Calculated properties

1. C16H16FNO3 (space group P21, monoclinic): r2SCAN+rVV10 me* (DOS) 13 m_e, NC (300 K) 1.2e+21 per cm³, splitting between the lowest and second-lowest conduction bands 0.00 eV, hole effective mass mh* 12 m_e, valence-band density-of-states effective mass 8.5 m_e, effective DOS Nv (T = 300 K) 6.3e+20 per cm³
2. C10H9ClO3 (space group P-1, triclinic): r2SCAN+rVV10 me* (DOS) 5.5 m_e, NC (300 K) 3.2e+20 per cm³, splitting between the lowest and second-lowest conduction bands 0.12 eV, hole effective mass mh* 5.7 m_e, valence-band density-of-states effective mass 7.5 m_e, effective DOS Nv (T = 300 K) 5.2e+20 per cm³
3. C10H14Cl4 (space group P21, monoclinic): r2SCAN+rVV10 me* (DOS) 6.7 m_e, NC (300 K) 4.4e+20 per cm³, splitting between the lowest and second-lowest conduction bands 0.00 eV, hole effective mass mh* 33 m_e, valence-band density-of-states effective mass 22 m_e, effective DOS Nv (T = 300 K) 2.6e+21 per cm³
4. Cs2FeCl4 (space group I4/mmm): r2SCAN+U+rVV10 me* (DOS) 4.2 m_e, NC (300 K) 2.2e+20 per cm³, energy offset of the next same-spin conduction band 0.04 eV, hole effective mass mh* 7.1 m_e, valence-band density-of-states effective mass 7.4 m_e, effective DOS Nv (T = 300 K) 5.1e+20 per cm³
5. Rb2NaAlO3 (space group C2/m, monoclinic): r2SCAN me* (DOS) 0.41 m_e, NC (300 K) 6.6e+18 per cm³, splitting between the lowest and second-lowest conduction bands 2.22 eV, hole effective mass mh* 9.7 m_e, valence-band density-of-states effective mass 15 m_e, effective DOS Nv (T = 300 K) 1.4e+21 per cm³
6. CoFePaO6 (space group P42nm, tetragonal): r2SCAN+U me* (DOS) 2.1 m_e, NC (300 K) 7.5e+19 per cm³, energy offset of the next same-spin conduction band 0.00 eV, spin splitting between the conduction band edges 0.67 eV, hole effective mass mh* 1.4 m_e, valence-band density-of-states effective mass 2.5 m_e
7. Cs3Cd2MnBr9 (space group P-3m1, trigonal): r2SCAN+U+rVV10 me* (DOS) 0.23 m_e, NC (300 K) 2.8e+18 per cm³, energy offset of the next same-spin conduction band 1.71 eV, hole effective mass mh* 0.69 m_e, valence-band density-of-states effective mass 1.4 m_e, effective DOS Nv (T = 300 K) 4.3e+19 per cm³
8. C2H18F6N8O2Si (space group P-1): r2SCAN+rVV10 me* (DOS) 0.82 m_e, NC (300 K) 1.9e+19 per cm³, splitting between the lowest and second-lowest conduction bands 0.30 eV, hole effective mass mh* 6.3 m_e, valence-band density-of-states effective mass 7.7 m_e, effective DOS Nv (T = 300 K) 5.4e+20 per cm³
9. CsLa(SO4)2 (space group P-3, trigonal): r2SCAN me* (DOS) 42 m_e, NC (300 K) 6.8e+21 per cm³, splitting between the lowest and second-lowest conduction bands 0.05 eV, hole effective mass mh* 5.7 m_e, valence-band density-of-states effective mass 9.3 m_e, effective DOS Nv (T = 300 K) 7.1e+20 per cm³
10. KCaCo2Cl8 (space group P-1, triclinic): r2SCAN+U+rVV10 me* (DOS) 7.7 m_e, NC (300 K) 5.3e+20 per cm³, energy offset of the next same-spin conduction band 2.51 eV, hole effective mass mh* 5.2 m_e, valence-band density-of-states effective mass 4.4 m_e, effective DOS Nv (T = 300 K) 2.4e+20 per cm³
11. Sr2EuSbO6 (space group P21/c): r2SCAN me* (DOS) 12 m_e, NC (300 K) 9.9e+20 per cm³, energy offset of the next same-spin conduction band 0.00 eV, spin splitting between the conduction band edges 3.40 eV, hole effective mass mh* 3.2 m_e, valence-band density-of-states effective mass 1.9 m_e
12. Li2Se2O7 (space group Pnma, orthorhombic): r2SCAN me* (DOS) 0.80 m_e, NC (300 K) 1.8e+19 per cm³, splitting between the lowest and second-lowest conduction bands 0.40 eV, hole effective mass mh* 7.9 m_e, valence-band density-of-states effective mass 11 m_e, effective DOS Nv (T = 300 K) 9.4e+20 per cm³
13. CsBSe2 (space group C2/c, monoclinic): r2SCAN+rVV10 me* (DOS) 1.4 m_e, NC (300 K) 4.4e+19 per cm³, splitting between the lowest and second-lowest conduction bands 0.63 eV, hole effective mass mh* 1.4 m_e, valence-band density-of-states effective mass 3.1 m_e, effective DOS Nv (T = 300 K) 1.4e+20 per cm³
14. Fr2KYCl6 (space group Fm-3m, cubic): r2SCAN+rVV10 me* (DOS) 1.5 m_e, NC (300 K) 4.6e+19 per cm³, splitting between the lowest and second-lowest conduction bands 0.00 eV, hole effective mass mh* 3.2 m_e, valence-band density-of-states effective mass 11 m_e, effective DOS Nv (T = 300 K) 9.4e+20 per cm³
15. BaWO4 (space group P21/m, monoclinic): r2SCAN me* (DOS) 1.6 m_e, NC (300 K) 5.2e+19 per cm³, splitting between the lowest and second-lowest conduction bands 0.32 eV, hole effective mass mh* 2.5 m_e, valence-band density-of-states effective mass 3.0 m_e, effective DOS Nv (T = 300 K) 1.3e+20 per cm³
16. ThGeI6 (space group P-31m, trigonal): r2SCAN+rVV10 me* (DOS) 1.9 m_e, NC (300 K) 6.4e+19 per cm³, splitting between the lowest and second-lowest conduction bands 0.29 eV, hole effective mass mh* 1.1 m_e, valence-band density-of-states effective mass 2.3 m_e, effective DOS Nv (T = 300 K) 8.5e+19 per cm³
17. BaFeCr2O8 (space group P-1, triclinic): r2SCAN+U me* (DOS) 13 m_e, NC (300 K) 1.2e+21 per cm³, energy offset of the next same-spin conduction band 0.00 eV, hole effective mass mh* 19 m_e, valence-band density-of-states effective mass 14 m_e, effective DOS Nv (T = 300 K) 1.3e+21 per cm³
18. ThSiO4 (space group P21/c): r2SCAN me* (DOS) 10 m_e, NC (300 K) 8.4e+20 per cm³, splitting between the lowest and second-lowest conduction bands 0.00 eV, hole effective mass mh* 2.4 m_e, valence-band density-of-states effective mass 3.0 m_e, effective DOS Nv (T = 300 K) 1.3e+20 per cm³
19. Ba2GdPaO6 (space group Fm-3m, cubic): r2SCAN me* (DOS) 41 m_e, NC (300 K) 6.6e+21 per cm³, energy offset of the next same-spin conduction band 0.46 eV, spin splitting between the conduction band edges 0.00 eV, hole effective mass mh* 0.95 m_e, valence-band density-of-states effective mass 4.1 m_e
20. W3MoTe2Se6 (space group P-6m2, hexagonal): r2SCAN+rVV10 me* (DOS) 1.3 m_e, NC (300 K) 3.9e+19 per cm³, splitting between the lowest and second-lowest conduction bands 0.27 eV, hole effective mass mh* 0.90 m_e, valence-band density-of-states effective mass 1.8 m_e, effective DOS Nv (T = 300 K) 6.3e+19 per cm³
21. Cu5Cr2O2(PO4)4 (space group C2, monoclinic): r2SCAN+U me* (DOS) 17 m_e, NC (300 K) 1.7e+21 per cm³, energy offset of the next same-spin conduction band 0.60 eV, hole effective mass mh* 9.7 m_e, valence-band density-of-states effective mass 6.4 m_e, effective DOS Nv (T = 300 K) 4.1e+20 per cm³
22. Mg5Te4Se (space group P3m1): r2SCAN+rVV10 me* (DOS) 0.37 m_e, NC (300 K) 5.6e+18 per cm³, splitting between the lowest and second-lowest conduction bands 0.51 eV, hole effective mass mh* 1.5 m_e, valence-band density-of-states effective mass 1.8 m_e, effective DOS Nv (T = 300 K) 6.2e+19 per cm³
23. Na2BaCuF8 (space group P-1, triclinic): r2SCAN me* (DOS) 18 m_e, NC (300 K) 1.9e+21 per cm³, energy offset of the next same-spin conduction band 0.58 eV, valence-band density-of-states effective mass 31 m_e, effective DOS Nv (T = 300 K) 4.2e+21 per cm³, spacing between the uppermost valence band and the next one of like spin 0.23 eV
24. Rb4NaTl3Br8 (space group R-3m, rhombohedral): r2SCAN+rVV10 me* (DOS) 0.55 m_e, NC (300 K) 1e+19 per cm³, splitting between the lowest and second-lowest conduction bands 0.61 eV, hole effective mass mh* 3.1 m_e, valence-band density-of-states effective mass 8.8 m_e, effective DOS Nv (T = 300 K) 6.6e+20 per cm³